Computed values

r2SCAN predicts that MgPt$_2$Au in #123 has a mean Bader basin volume (Mg) of 5.1 Å³, a mean Bader basin volume (Pt) of 19.6 Å³ and a mean Bader basin volume (Au) of 18.9 Å³.
r2SCAN+rVV10 predicts that Ca$_3$PdSb$_2$ in #62 has a mean Bader basin volume (Ca) of 15.4 Å³, a mean Bader basin volume (Pd) of 27.2 Å³ and a mean Bader basin volume (Sb) of 45.6 Å³.
r2SCAN gives Sc$_5$Mg$_4$Zn in #123 a mean Bader basin volume (Sc) of 17.1 Å³, a mean Bader basin volume (Mg) of 26.6 Å³ and a mean Bader basin volume (Zn) of 30.9 Å³.
r2SCAN predicts that Cs$_2$HfW$_3$O$_{12}$ in #5 has a mean Bader basin volume (Cs) of 37.1 Å³, a mean Bader basin volume (Hf) of 9.9 Å³, a mean Bader basin volume (W) of 8.9 Å³ and a mean Bader basin volume (O) of 14.7 Å³.
r2SCAN+rVV10 predicts that C8H14Cl2N2O2Pd in P-1 has a mean Bader basin volume (N) of 11.5 Å³, a mean Bader basin volume (H) of 6.1 Å³, a mean Bader basin volume (Pd) of 19.5 Å³, a mean Bader basin volume (C) of 8.0 Å³, a mean Bader basin volume (O) of 14.2 Å³ and a mean Bader basin volume (Cl) of 31.9 Å³.
r2SCAN predicts that BaZnSiO4 in Cm has a mean Bader basin volume (Ba) of 26.0 Å³, a mean Bader basin volume (Zn) of 9.8 Å³, a mean Bader basin volume (Si) of 2.8 Å³ and a mean Bader basin volume (O) of 17.2 Å³.
r2SCAN gives HfNb$_2$Co$_9$ in #166 a mean Bader basin volume (Hf) of 13.6 Å³, a mean Bader basin volume (Nb) of 14.3 Å³ and a mean Bader basin volume (Co) of 12.3 Å³.
r2SCAN gives CaCu$_2$F$_{11}$ in #140 a mean Bader basin volume (Ca) of 11.5 Å³, a mean Bader basin volume (Cu) of 7.0 Å³ and a mean Bader basin volume (F) of 13.8 Å³.
r2SCAN+rVV10 predicts that C$_9$H$_7$NOS$_2$ in #14 has a mean Bader basin volume (C) of 9.8 Å³, a mean Bader basin volume (H) of 6.1 Å³, a mean Bader basin volume (O) of 16.7 Å³, a mean Bader basin volume (N) of 11.5 Å³ and a mean Bader basin volume (S) of 29.1 Å³.
r2SCAN+rVV10 gives Na$_2$TlHgCl$_6$ in #146 a mean Bader basin volume (Na) of 9.3 Å³, a mean Bader basin volume (Tl) of 23.2 Å³, a mean Bader basin volume (Hg) of 20.1 Å³ and a mean Bader basin volume (Cl) of 32.5 Å³.
r2SCAN gives EuPaIr2 in Pmmn a mean Bader basin volume (Eu) of 20.5 Å³, a mean Bader basin volume (Pa) of 20.6 Å³ and a mean Bader basin volume (Ir) of 26.7 Å³.
r2SCAN+U gives monoclinic Br4Cl2Rb2U in C2/m, No. 12 a mean Bader basin volume (Rb) of 30.8 Å³, a mean Bader basin volume (U) of 19.6 Å³, a mean Bader basin volume (Br) of 41.3 Å³ and a mean Bader basin volume (Cl) of 34.5 Å³.
r2SCAN gives Ta$_5$Nb$_4$Au in #123 a mean Bader basin volume (Ta) of 18.0 Å³, a mean Bader basin volume (Nb) of 17.0 Å³ and a mean Bader basin volume (Au) of 21.7 Å³.
r2SCAN+U gives Sr$_6$PuO$_8$ in #225 a mean Bader basin volume (Sr) of 17.6 Å³, a mean Bader basin volume (Pu) of 16.0 Å³ and a mean Bader basin volume (O) of 18.2 Å³.
r2SCAN gives Ba$_3$Ca$_{12}$Mg in #123 a mean Bader basin volume (Ba) of 43.0 Å³, a mean Bader basin volume (Ca) of 42.8 Å³ and a mean Bader basin volume (Mg) of 81.9 Å³.
r2SCAN gives Na5Al3F14 in P4/mnc a mean Bader basin volume (Na) of 8.5 Å³, a mean Bader basin volume (Al) of 3.0 Å³ and a mean Bader basin volume (F) of 14.2 Å³.